Simulation summary

Crystal  Symmetry  Functional  Remark  Result
BeGa2SnAs4  #82  r²SCAN  -  cell volume (16 atoms) 360.5 Å³; volume per atom 22.53 Å³
BaSr3F4Cl4  #107  SevenNet-l3i5 (machine-learned potential)  -  cell volume 515.0 Å³; number of formula units Z 2
WMoSe4  #51  GFN1-xTB (tight binding)  doubtful: it relaxed to a cell whose proportions differ from the given one's by over 8%  cell volume 231.9 Å³; number of formula units Z 2; volume per atom 19.33 Å³
Mg2Zn2S3Te  Amm2  r2SCAN+D3(BJ)  -  cell volume 368.2 Å³; number of formula units Z 2